{"compound": "cubic ScIrNiIn intermetallic", "space_group": "#216", "system": "neutral Ni-site vacancy, 32-atom cell", "method": "PBEsol", "DOS near E_F (about ±0.4 eV) [states/eV per atom]": 0.557}
{"compound": "Y3NiPd2In3", "space_group": "P-62m", "method": "r2SCAN", "interband imaginary permittivity ε″ at 0.5 eV": 34, "interband imaginary permittivity ε″ at 0.75 eV": 29, "interband imaginary permittivity ε″ at 1 eV": 33, "interband imaginary permittivity ε″ at 1.25 eV": 27, "interband imaginary permittivity ε″ at 1.5 eV": 18, "interband imaginary permittivity ε″ at 2 eV": 18}
{"compound": "tetragonal ordered CaZn2In1.5Al0.5", "space_group": "#115", "method": "r2SCAN", "interband imaginary permittivity ε″ at 3 eV": 18, "interband imaginary permittivity ε″ at 5 eV": 4.3}
{"compound": "NbVGa2", "space_group": "P4/mmm", "method": "r2SCAN", "ΔH_f [eV/atom]": -0.29}
{"compound": "orthorhombic Ag2GeTe2Se", "space_group": "#36", "system": "mobile electrons", "method": "HSE06 + spin-orbit coupling", "Seebeck coefficient (1e+18 cm⁻³ doping, 300 K) [μV/K]": -207, "Seebeck coefficient (1e+19 cm⁻³ doping, 300 K) [μV/K]": -72, "Seebeck coefficient (1e+20 cm⁻³ doping, 300 K) [μV/K]": -59}
{"compound": "tetragonal B2AsP", "space_group": "#122", "system": "at 600 K", "method": "r2SCAN", "median mean free path (MFP) of heat-conducting phonons [nm]": 290, "median speed of heat-carrying phonons [km s⁻¹]": 4.7, "median relaxation time τ of the heat carriers [ps]": 64}
{"compound": "trigonal manganese cobalt arsenide (MnCoAs2)", "space_group": "#164", "method": "r2SCAN", "magnetisation μ_0M [T]": 0.81, "spin polarization at the Fermi level [%]": 52}
{"compound": "cubic magnesium nickel antimonide (MgNi2Sb)", "space_group": "#225", "method": "PBEsol + spin-orbit coupling", "unscreened plasma energy ħω_pl [eV]": 5.6, "RMS Fermi speed [×10⁶ m/s]": 0.64, "logarithmic average phonon frequency ω_log [meV]": 9.6, "α²F(ω)/ω-weighted RMS phonon energy [meV]": 12, "electron-phonon coupling constant λ times mean square phonon energy [meV²]": 80, "energy below which phonons contribute 50% of the EPC constant λ [meV]": 8.7}
{"compound": "monoclinic Fe2Ca2Ge2C(20-1)", "space_group": "#12", "system": "Ge termination above Fe", "method": "r2SCAN", "work function Φ [eV]": 4.76}
{"compound": "Be3Tl electrode on a-Al2O3", "method": "r2SCAN with HSE06 band edges", "remark": "a learned potential made the glass; doubtful", "p-type Schottky barrier [eV]": 4.72}
{"compound": "rhombohedral sodium silver lead fluoride (Na2AgPbF6)", "space_group": "#146", "method": "r2SCAN", "ΔH_f [eV/atom]": -2.30}
{"compound": "hexagonal thorium beryllium silicide (ThBeSi)", "space_group": "#194", "system": "(11-24) slab", "method": "r2SCAN", "surface energy per unit area [J/m^2]": 1.77}
{"compound": "monoclinic neodymium magnesium titanium oxide (Nd2MgTiO6)", "space_group": "#14", "system": "at 600 K", "method": "r2SCAN", "median mean free path (MFP) of heat-conducting phonons [nm]": 34, "median speed of heat-carrying phonons [km s⁻¹]": 3.4, "median relaxation time τ of the heat carriers [ps]": 8.2}
{"compound": "orthorhombic niobium palladium silicide (NbPdSi)", "space_group": "#74", "method": "r2SCAN", "crystal density [g/cm3]": 8.496, "⟨d_NN⟩ [angstrom]": 2.595, "a [angstrom]": 5.075, "b-axis length [angstrom]": 5.093, "lattice parameter c [angstrom]": 6.879, "mean distance between the palladium site and the 6 closest atoms [angstrom]": 2.507}
{"compound": "monoclinic potassium antimonide (K3Sb2)", "space_group": "#15", "method": "r2SCAN+rVV10", "DOS(E_F) (with SOC) [per eV per atom]": 0.75}
{"compound": "monoclinic HfIn2Br2I4", "space_group": "#12", "system": "+3% biaxial strain in the (100) plane, other dimensions held", "method": "PBEsol", "remark": "doubtful", "hole conductivity effective mass (directional harmonic mean) [m0]": 0.770}